First-principles data

Q: What does GGA-PBEsol give for ScZn$_2$ (space group P-3m1)?
A: The unit cell volume (Z = 2) is 98.18 Å³.

Task: estimate the PET-OMAD-S (machine-learned potential) result for Ag2LiAsTe2Se2 (space group C2).
Answer: unit cell volume (16 atoms) 431.2 Å³ and volume per atom 26.95 Å³

Task: estimate the r²SCAN result for LiNi$_7$ (space group Fm-3m).
Answer: conventional cell volume 334.3 Å³ and number of formula units Z 4

Task: estimate the r²SCAN result for YZr$_2$Ga (space group Cmcm).
Answer: unit cell volume (Z = 4) 379.0 Å³

Q: What does r²SCAN give for Y$_8$Ge$_3$PS$_4$ (space group R-3m)?
A: The volume of the conventional unit cell (hexagonal axes) is 1116 Å³ and the number of atoms in the cell is 48.

Task: estimate the GGA-PBE result for Sc2CuSiN4 (space group P-6m2).
Answer: unit cell volume (8 atoms) 94.49 Å³

Q: What does r²SCAN give for SnGe$_4$O$_9$ (space group C2)?
A: The conventional cell volume (28 atoms) is 358.4 Å³.

Task: estimate the GGA-PBEsol result for Sc3Al2GaN6 (space group Pmm2).
Answer: unit cell volume (Z = 1) 120.3 Å³

Task: estimate the PBE+D3 result for In$_2$AlAs$_3$ (space group P3m1).
Answer: cell volume V 327.2 Å³ and number of formula units Z 2

Task: estimate the r2SCAN+rVV10 result for AgAsS$_2$ (space group R-3).
Answer: volume of the unit cell (hexagonal axes) 1634 Å³ and number of atoms in the cell 72

Task: estimate the r2SCANh result for Zn2Al2S5 (space group P21).
Answer: unit cell volume (18 atoms) 373.5 Å³ and volume per atom 20.75 Å³

Q: What does r²SCAN give for La2RhPtZn4 (space group Amm2)?
A: The unit cell volume is 318.9 Å³, the number of formula units Z is 2 and the volume per atom is 19.93 Å³.

Q: What does r²SCAN give for La$_2$MgRu$_3$ (space group R-3m)?
A: The unit-cell volume (hexagonal axes, Z = 3) is 359.6 Å³.

Task: estimate the PET-OMat-S (machine-learned potential) result for wurtzite gallium phosphide (space group P6$_3$mc).
Answer: cell volume V 83.62 Å³ and number of formula units Z 2

Task: estimate the GGA-PBEsol result for CoSi (space group Pmmn).
Answer: unit cell volume 43.52 Å³ and number of formula units Z 2

Task: estimate the HSE result for In$_4$BAs$_4$Sb (space group R3m).
Answer: unit cell volume (hexagonal axes, Z = 3) 804.5 Å³ and volume per atom 26.82 Å³

Q: What does r²SCAN give for anti-Ruddlesden-Popper Ba$_4$Sb$_2$O?
A: The volume of the unit cell is 511.0 Å³, the number of atoms in the cell is 14 and the volume per atom is 36.50 Å³.

Task: estimate the PBEsol+D3 result for InAlSb$_2$ (space group R3m).
Answer: cell volume V (hexagonal axes) 380.6 Å³, number of atoms in the cell 12 and volume per atom 31.71 Å³

Q: What does r²SCAN give for CaNpO$_2$(SeO$_3$)$_2$ (space group P-1)?
A: The unit cell volume (Z = 2) is 366.2 Å³.

Task: estimate the GGA-PBE result for Cr$_3$Se$_4$ (space group C2/m).
Answer: unit cell volume 266.4 Å³ and number of formula units Z 2

Task: estimate the r²SCAN result for Mg2HfGeO6 (space group R3).
Answer: unit-cell volume (hexagonal axes, 30 atoms) 314.0 Å³

Q: What does r²SCAN give for Pd$_8$Pt$_4$Te$_5$ (space group I4/m)?
A: The cell volume V is 614.0 Å³ and the number of atoms in the cell is 34.

Q: What does r²SCAN give for bismuth(III) sulfide (Bi$_2$S$_3$) (space group R-3)?
A: The unit-cell volume (hexagonal axes, Z = 6) is 883.0 Å³.

Q: What does r2SCAN+rVV10 give for C$_{12}$H$_9$Cl$_5$FeN$_3$P$_3$ (space group P2$_1$/m)?
A: The unit cell volume (66 atoms) is 922.7 Å³.

Q: What does r²SCAN give for Ca$_2$AuGeSi$_2$ (space group Fmmm)?
A: The cell volume is 1039 Å³ and the number of atoms in the cell is 48.

Task: estimate the r²SCAN result for RbPt$_4$Si$_4$ (space group I4/m).
Answer: volume of the conventional unit cell 330.8 Å³ and number of formula units Z 2

Q: What does r²SCAN give for Zn$_{16}$GaGe$_{15}$N$_{32}$ (space group P1)?
A: The unit cell volume (64 atoms) is 727.0 Å³.

Q: What does PET-OMAD-S+D3(BJ) (machine-learned potential) give for Mg$_2$CaZnO$_4$ (space group Pmm2)?
A: The volume of the conventional unit cell is 81.98 Å³ and the number of atoms in the cell is 8.

Q: What does r²SCAN give for EuOH (space group R-3m)?
A: The unit cell volume (hexagonal axes) is 244.3 Å³ and the number of atoms in the cell is 18.

Q: What does PET-OMAD-S (machine-learned potential) give for ZrScCo$_4$Si$_4$ (space group Cmmm)?
A: The unit cell volume is 263.6 Å³ and the number of formula units Z is 2.

Q: What does GGA-PBEsol give for PtCuAl (space group P-3m1)?
A: The unit-cell volume (6 atoms) is 81.07 Å³ and the volume per atom is 13.51 Å³.

Q: What does r²SCAN give for BaBe$_2$P$_2$ (space group I4/mmm)?
A: The unit-cell volume is 181.0 Å³ and the number of atoms in the cell is 10.